{"compound": "NiRhSn4", "space_group": "I422", "system": "(211) surface, no spin", "method": "DFT-r2SCAN", "surface energy per unit area [J m⁻²]": 0.75}